DFT results

MgCo2O4 (P2/m) by r²SCAN → unit cell volume 64.75 Å³, number of formula units Z 1, volume per atom 9.250 Å³
tetragonal Sr2SeTe (P4/nmm) by SevenNet-0 (machine-learned potential) → volume of the conventional unit cell 310.6 Å³, number of formula units Z 2